1. Fe2ZnN (iron zinc nitride) [#194]: PBE total magnetic moment 0.00 μB/formula unit
2. FeBaSb2O6 [#146]: PBEsol (remark: another spin order may be lower) total magnetic moment 4.0 μB/formula unit